Formula & Symmetry & Theory & Result \\
\hline
GaSbO₄ (gallium antimonate) & P2/c, No. 13 & PET-OMAD-S (machine-learned potential) & conventional cell volume (Z = 2) 128.1 Å³ \\
Hf₃Ge₃S₂Se₁₀ & Cm, No. 8 & rev-vdW-DF2 & conventional cell volume (Z = 2) 882.4 Å³; volume per atom 24.51 Å³ \\
YZnIn & Imma, No. 74 & PET-OMat-S (machine-learned potential) & conventional cell volume (Z = 4) 269.1 Å³; volume per atom 22.42 Å³ \\
ScAlSi & I4/mmm & LDA & conventional cell volume 196.7 Å³; number of atoms in the cell 12 \\
L12 TaIr₃ & Pm3̄m, No. 221 & r2SCAN & conventional cell volume (4 atoms) 59.24 Å³ \\
Cs2IBr & Fm-3m & SevenNet-0 (machine-learned potential) & conventional cell volume 758.2 Å³; number of atoms in the cell 16 \\
AlB2-type molybdenum diboride & - & SCAN & conventional cell volume (Z = 1) 26.13 Å³ \\
Pb₆SSe₃Te₂ & P3m1, No. 156 & MACE-MPA-0 (machine-learned potential) & conventional cell volume 376.6 Å³; number of formula units Z 1 \\